Computed values

When SrBa₂As₂ (strontium barium arsenide) (P3̄m1) is calculated with DFT (PBEsol), the elastic constant C33 is 47.31 GPa, the elastic constant C44 is 18.88 GPa, the ν (Hill average) is 0.324, the speed of sound (longitudinal, polycrystalline) is 3.274 km/s, the polycrystalline transverse sound velocity is 1.671 km/s and the Debye temperature from elastic constants is 170.5 K.
When a vacant O site in Mg₂Te₂O₇ (Cm) (crystallographic site 4b, atomic coordinates (0.39, 0.19, 0.68)) is calculated with r2SCAN with HSE06 band edges (remark: further charges may be stable; From another starting structure this defect rearranged the whole cell, so a lower form exists, its energies are upper limits, and its levels may be wrong), the E_ZPL (electron capture, initial charge +2) is 2.25 eV, the relaxation energy E_rel (electron capture, initial charge +2) is 1.43 eV, the mean phonon energy ħω for electron capture at q = +2 is 40 meV, the lower bound to the Huang-Rhys S factor for electron capture at a centre in charge state +2 is 35.5, the classical electron capture barrier ΔEb (initial charge +2) is 0.12 eV and the luminescence band maximum for radiative capture of an electron by the defect with charge +2 is 0.82 eV.
When Ca2Sb (P4/nmm) is calculated with r2SCAN+rVV10, the absorption cross section per unit volume of a small sphere in water from 400 to 700 nm is 7.3 μm²/μm³ and the absorption cross section per unit volume of a small sphere in water from 700 to 1350 nm is 3.3 μm²/μm³.
We ran DFT (PBEsol) on SrTa₂Si₂C (P4/mmm) and found that its lowest optical phonon frequency at Γ (imaginary shown as negative) is 120.7 1/cm.
We ran r2SCAN meta-GGA on CaAg₂P₄O₁₂ (P4/nbm) and found that its energy offset between the first and second valence bands is 0.05 eV.
We ran r2SCAN+rVV10 on ordered AlSb₀.₅P₀.₅ (P4̄m2) (at a temperature of 300 K) and found that its median mean free path of heat-carrying phonons is 270 nm, its median speed of heat-carrying phonons is 2.8 km/s and its thermal-conductivity-weighted median phonon lifetime is 99 ps.
When NaPd3Si2 (Imm2) is calculated with r2SCAN meta-GGA (remark: metallic, and in good metals electrons carry most of the heat), the electronic thermal conductivity κe at 300 K estimated using the Wiedemann-Franz law is 26 W/(m K), the Pugh's ratio B/G is 2.24, the compressional wave velocity is 5.22 km/s, the transverse sound velocity is 2.76 km/s, the average sound speed v_avg is 3.09 km/s, the θD is 362 K and the theoretical minimum κL is 0.93 W/(m K).
When Cs3TiBr6 (C2/c) is calculated with r2SCAN+U+rVV10, the net magnetization is 0.029 T.